Simulation summary

monoclinic IGZO (P2/m, No. 10), Ga monovacancy (VGa), an ordered alloy by HSE (remark: v_Ga can rearrange into a lower defect) -> metastable (-1/-2) defect level above the top of the valence band 1.47 eV, metastable (-1/-2) defect level below the bottom of the conduction band 1.51 eV, metastable (-2/-3) defect level above the top of the valence band 1.61 eV, metastable (-2/-3) defect level below the bottom of the conduction band 1.37 eV
orthorhombic AlCoCuNi (Pmmm, No. 47) by HSE -> calculated bandgap 0.00 eV